Ag2AlSbSe4 (P1); r²SCAN+rVV10; elastic constant C<sub>44</sub>: 19.9 GPa; elastic constant C<sub>55</sub>: 17.2 GPa; elastic constant C<sub>66</sub>: 15.2 GPa; elastic constant C<sub>14</sub>: -7.5 GPa; elastic constant C<sub>15</sub>: 2.4 GPa; elastic constant C<sub>16</sub>: -3.4 GPa
orthorhombic Hf<sub>5</sub>TaRu<sub>6</sub> (Immm, No. 71); DFT-r2SCAN; elastic constant C<sub>11</sub>: 350 GPa; elastic constant C<sub>12</sub>: 131 GPa; elastic constant C<sub>13</sub>: 174 GPa; elastic constant C<sub>22</sub>: 393 GPa; elastic constant C<sub>23</sub>: 130 GPa; elastic constant C<sub>33</sub>: 349 GPa
monoclinic TiNbS<sub>4</sub> (C2/m, No. 12); r²SCAN+rVV10; elastic constant C<sub>11</sub>: 51.6 GPa; elastic constant C<sub>12</sub>: 11.3 GPa; elastic constant C<sub>13</sub>: 33.8 GPa; elastic constant C<sub>22</sub>: 172 GPa; elastic constant C<sub>23</sub>: 32.4 GPa; elastic constant C<sub>33</sub>: 117 GPa
Li3VO4·8H2O (P1); r²SCAN+rVV10; elastic constant C<sub>44</sub>: 13.1 GPa; elastic constant C<sub>55</sub>: 11.9 GPa; elastic constant C<sub>66</sub>: 13.2 GPa; elastic constant C<sub>14</sub>: 1.6 GPa; elastic constant C<sub>15</sub>: 0.2 GPa; elastic constant C<sub>16</sub>: 0.3 GPa